crystal	space group	theory	calculated least direct gap [eV]	calculated band gap with spin-orbit coupling [eV]
Al3H7S	P3m1, no. 156	HSE06 hybrid DFT	4.77	4.73